First-principles data

## a-Ta13.7W7.4Ge4.9Ti2.6O71.4
r2SCAN+rVV10 results
remark: a learned potential made the glass; the cells have voids
isochoric specific heat capacity from harmonic phonons at 100 K: 0.146 kJ/(kg K)
isochoric specific heat capacity from harmonic phonons at 150 K: 0.211 kJ/(kg K)
isochoric specific heat capacity from harmonic phonons at 200 K: 0.262 kJ/(kg K)
isochoric specific heat capacity from harmonic phonons at 250 K: 0.301 kJ/(kg K)
isochoric specific heat capacity from harmonic phonons at 300 K: 0.331 kJ/(kg K)
isochoric specific heat capacity from harmonic phonons at 400 K: 0.371 kJ/(kg K)

## a-Zn15.4In10.3Sn9.4Mg7.7O57.3
r2SCAN+rVV10 results
remark: a learned potential made the glass
isochoric specific heat capacity from harmonic phonons at 500 K: 0.513 kJ/(kg K)
isochoric specific heat capacity from harmonic phonons at 600 K: 0.528 kJ/(kg K)

## a-Ti11.7Te21.7O66.7
r2SCAN+rVV10 results
remark: a learned potential made the glass
isochoric specific heat capacity from harmonic phonons at 100 K: 0.197 kJ/(kg K)
isochoric specific heat capacity from harmonic phonons at 150 K: 0.284 kJ/(kg K)
isochoric specific heat capacity from harmonic phonons at 200 K: 0.349 kJ/(kg K)
isochoric specific heat capacity from harmonic phonons at 250 K: 0.398 kJ/(kg K)
isochoric specific heat capacity from harmonic phonons at 300 K: 0.435 kJ/(kg K)
isochoric specific heat capacity from harmonic phonons at 400 K: 0.481 kJ/(kg K)

## a-Hf–Zr–O–N (22.1 at.% Hf, 15.3 at.% Zr, 38.2 at.% O and 24.4 at.% N)
r2SCAN+rVV10 results
remark: a learned potential made the glass
isochoric specific heat capacity from harmonic phonons at 500 K: 0.353 kJ/(kg K)
isochoric specific heat capacity from harmonic phonons at 600 K: 0.365 kJ/(kg K)

## a-SiN0.075 (mass density 2.479 g cm⁻³)
r2SCAN+rVV10 results
remark: a learned potential made the glass
isochoric specific heat capacity from harmonic phonons at 500 K: 0.834 kJ/(kg K)
isochoric specific heat capacity from harmonic phonons at 600 K: 0.858 kJ/(kg K)

## a-Zn36.4Hf9.1O54.5
r2SCAN+rVV10 results
remark: a learned potential made the glass
isochoric specific heat capacity from harmonic phonons at 100 K: 0.197 kJ/(kg K)
isochoric specific heat capacity from harmonic phonons at 150 K: 0.276 kJ/(kg K)
isochoric specific heat capacity from harmonic phonons at 200 K: 0.336 kJ/(kg K)
isochoric specific heat capacity from harmonic phonons at 250 K: 0.379 kJ/(kg K)
isochoric specific heat capacity from harmonic phonons at 300 K: 0.409 kJ/(kg K)
isochoric specific heat capacity from harmonic phonons at 400 K: 0.447 kJ/(kg K)

## a-W13.2Pb11.8Te7.9O67.1
r2SCAN+rVV10 results
remark: a learned potential made the glass
isochoric specific heat capacity from harmonic phonons at 500 K: 0.320 kJ/(kg K)
isochoric specific heat capacity from harmonic phonons at 600 K: 0.330 kJ/(kg K)

## non-crystalline silicon lithium strontium oxide (Li/(Si+Li+Sr) = 0.25, Sr/(Si+Li+Sr) = 0.25)
r2SCAN+rVV10 results
remark: a learned potential made the glass
isochoric specific heat capacity from harmonic phonons at 100 K: 0.270 kJ/(kg K)
isochoric specific heat capacity from harmonic phonons at 150 K: 0.404 kJ/(kg K)
isochoric specific heat capacity from harmonic phonons at 200 K: 0.511 kJ/(kg K)
isochoric specific heat capacity from harmonic phonons at 250 K: 0.596 kJ/(kg K)
isochoric specific heat capacity from harmonic phonons at 300 K: 0.664 kJ/(kg K)
isochoric specific heat capacity from harmonic phonons at 400 K: 0.762 kJ/(kg K)